Computed values

Nb2MoO8 (P1)
functional: r2SCAN
max. EO coefficient rij: 7.78 pm/V
maximum electro-optic figure of merit n³r: 83.2 pm/V
largest electro-optic n³r normalised to the permittivity along the field: 3.54 pm/V

NaCl-type thallium iodide
functional: DD-r2SCANH
computed direct gap Eg,dir: 3.329 eV
measured: TlI (Cmcm): band gap 2.79 eV

SnPtO4 (I41md)
functional: HSE06
computed direct gap Eg,dir: 2.710 eV

Mn-Pt-Pd compound Mn2PtPd (Pmmm)
functional: PBEsol+DMFT
remark: not the ground state
largest local d moment surviving at long times in the paramagnet: 3.930 μB
max. instantaneous d moment: 4.026 μB